{"formula": "MnFeIr4Ga2", "sg": "P4/mmm, #123", "xc": "r2SCAN", "interband ε2 at 3 eV": 21, "interband ε2 at 5 eV": 9.6}
{"formula": "Ti2TaW6", "sg": "C2/m", "xc": "r2SCAN", "interband ε2 at 3 eV": 19, "interband ε2 at 5 eV": 21}
{"formula": "NdMo6S8", "sg": "R-3", "xc": "r2SCAN", "interband ε2 at 0.5 eV": 6.7, "interband ε2 at 0.75 eV": 3.0, "interband ε2 at 1 eV": 2.4, "interband ε2 at 1.25 eV": 1.6, "interband ε2 at 1.5 eV": 5.3, "interband ε2 at 2 eV": 13}
{"formula": "B19 MoRh", "sg": "Pmma", "xc": "r2SCAN", "interband ε2 at 0.5 eV": 36, "interband ε2 at 0.75 eV": 33, "interband ε2 at 1 eV": 31, "interband ε2 at 1.25 eV": 34, "interband ε2 at 1.5 eV": 37, "interband ε2 at 2 eV": 37}
{"formula": "Co2ZnAl3", "sg": "P4/mmm", "xc": "r2SCAN", "interband ε2 at 3 eV": 14, "interband ε2 at 5 eV": 12}
{"formula": "Ca2ZrRh3", "sg": "Cmmm, #65", "xc": "r2SCAN", "interband ε2 at 0.5 eV": 45, "interband ε2 at 0.75 eV": 36, "interband ε2 at 1 eV": 32, "interband ε2 at 1.25 eV": 23, "interband ε2 at 1.5 eV": 16, "interband ε2 at 2 eV": 11}
{"formula": "Rh3Zn2Ga", "sg": "Cmmm, #65", "xc": "r2SCAN", "interband ε2 at 3 eV": 12, "interband ε2 at 5 eV": 4.1}
{"formula": "La2Rh3Al9", "sg": "Cmcm, #63", "xc": "r2SCAN", "interband ε2 at 3 eV": 19, "interband ε2 at 5 eV": 10}
{"formula": "Mg5Pd10Si16", "sg": "F-43m", "xc": "r2SCAN", "interband ε2 at 3 eV": 18, "interband ε2 at 5 eV": 9.7}
{"formula": "Na2HfSnTe4", "sg": "P2/m", "xc": "r2SCAN+rVV10", "interband ε2 at 3 eV": 7.2, "interband ε2 at 5 eV": 10}
{"formula": "Ti2TaGe6", "sg": "C222, #21", "xc": "r2SCAN", "interband ε2 at 0.5 eV": 41, "interband ε2 at 0.75 eV": 33, "interband ε2 at 1 eV": 31, "interband ε2 at 1.25 eV": 26, "interband ε2 at 1.5 eV": 29, "interband ε2 at 2 eV": 28}
{"formula": "Cs2Sc2Sb2S", "sg": "I4/mmm, #139", "xc": "r2SCAN+rVV10", "interband ε2 at 0.5 eV": 1.3, "interband ε2 at 0.75 eV": 2.6, "interband ε2 at 1 eV": 3.7, "interband ε2 at 1.25 eV": 6.9, "interband ε2 at 1.5 eV": 6.7, "interband ε2 at 2 eV": 5.9}
{"formula": "Y6Ir5Cu", "sg": "Immm, #71", "xc": "r2SCAN", "interband ε2 at 3 eV": 8.6, "interband ε2 at 5 eV": 12}
{"formula": "Y3Rh9Sn3As2", "sg": "P-62m", "xc": "r2SCAN", "interband ε2 at 0.5 eV": 50, "interband ε2 at 0.75 eV": 33, "interband ε2 at 1 eV": 33, "interband ε2 at 1.25 eV": 30, "interband ε2 at 1.5 eV": 24, "interband ε2 at 2 eV": 18}
{"formula": "BaPtCuZn", "sg": "R3m, #160", "xc": "r2SCAN", "interband ε2 at 3 eV": 6.4, "interband ε2 at 5 eV": 4.7}
{"formula": "LaAgZnAl", "sg": "F-43m, #216", "xc": "r2SCAN", "interband ε2 at 3 eV": 12, "interband ε2 at 5 eV": 6.3}
{"formula": "Nb2WCr", "sg": "P4/mmm, #123", "xc": "r2SCAN", "interband ε2 at 0.5 eV": 66, "interband ε2 at 0.75 eV": 53, "interband ε2 at 1 eV": 38, "interband ε2 at 1.25 eV": 29, "interband ε2 at 1.5 eV": 26, "interband ε2 at 2 eV": 26}
{"formula": "ScTi3Sb2", "sg": "I4mm, #107", "xc": "r2SCAN", "interband ε2 at 3 eV": 12, "interband ε2 at 5 eV": 8.2}
{"formula": "V2MoIn", "sg": "P4/mmm", "xc": "r2SCAN", "interband ε2 at 0.5 eV": 63, "interband ε2 at 0.75 eV": 34, "interband ε2 at 1 eV": 26, "interband ε2 at 1.25 eV": 26, "interband ε2 at 1.5 eV": 28, "interband ε2 at 2 eV": 31}
{"formula": "Pd3Pt4In2", "sg": "C2/m, #12", "xc": "r2SCAN", "interband ε2 at 3 eV": 11, "interband ε2 at 5 eV": 5.3}
{"formula": "Zr3SnC2", "sg": "P63/mmc", "xc": "r2SCAN", "interband ε2 at 3 eV": 14, "interband ε2 at 5 eV": 10}
{"formula": "cubic Laves phase YNi2", "xc": "r2SCAN", "interband ε2 at 3 eV": 14, "interband ε2 at 5 eV": 7.4}
{"formula": "CeReB4", "sg": "Pbam, #55", "xc": "r2SCAN", "interband ε2 at 3 eV": 14, "interband ε2 at 5 eV": 11}
{"formula": "Pt2Te", "sg": "P63/mmc", "xc": "r2SCAN", "interband ε2 at 0.5 eV": 42, "interband ε2 at 0.75 eV": 39, "interband ε2 at 1 eV": 41, "interband ε2 at 1.25 eV": 39, "interband ε2 at 1.5 eV": 26, "interband ε2 at 2 eV": 23}
{"formula": "BaCaIrGa", "sg": "R3m, #160", "xc": "r2SCAN+rVV10", "interband ε2 at 0.5 eV": 104, "interband ε2 at 0.75 eV": 58, "interband ε2 at 1 eV": 17, "interband ε2 at 1.25 eV": 12, "interband ε2 at 1.5 eV": 10, "interband ε2 at 2 eV": 11}
{"formula": "Sr2RhIr3Ga4", "sg": "P-4m2, #115", "xc": "r2SCAN", "interband ε2 at 0.5 eV": 63, "interband ε2 at 0.75 eV": 37, "interband ε2 at 1 eV": 29, "interband ε2 at 1.25 eV": 25, "interband ε2 at 1.5 eV": 28, "interband ε2 at 2 eV": 23}
{"formula": "Ca3AgGa2", "sg": "P4/mmm, #123", "xc": "r2SCAN", "interband ε2 at 0.5 eV": 41, "interband ε2 at 0.75 eV": 44, "interband ε2 at 1 eV": 18, "interband ε2 at 1.25 eV": 17, "interband ε2 at 1.5 eV": 12, "interband ε2 at 2 eV": 7.9}
{"formula": "Ca2LaZn9", "sg": "R-3m, #166", "xc": "r2SCAN", "interband ε2 at 3 eV": 7.3, "interband ε2 at 5 eV": 7.2}
{"formula": "TiPtSi", "sg": "Pnma", "xc": "r2SCAN", "interband ε2 at 3 eV": 14, "interband ε2 at 5 eV": 11}
{"formula": "Sc2RhAl8", "sg": "P4/mmm, #123", "xc": "r2SCAN", "interband ε2 at 0.5 eV": 31, "interband ε2 at 0.75 eV": 22, "interband ε2 at 1 eV": 27, "interband ε2 at 1.25 eV": 33, "interband ε2 at 1.5 eV": 25, "interband ε2 at 2 eV": 26}
{"formula": "rutile-type iridium oxide", "xc": "r2SCAN", "interband ε2 at 0.5 eV": 21, "interband ε2 at 0.75 eV": 14, "interband ε2 at 1 eV": 6.9, "interband ε2 at 1.25 eV": 6.7, "interband ε2 at 1.5 eV": 5.3, "interband ε2 at 2 eV": 2.9}
{"formula": "LaPd7Zn5", "sg": "Imm2, #44", "xc": "r2SCAN", "interband ε2 at 0.5 eV": 118, "interband ε2 at 0.75 eV": 53, "interband ε2 at 1 eV": 36, "interband ε2 at 1.25 eV": 25, "interband ε2 at 1.5 eV": 21, "interband ε2 at 2 eV": 18}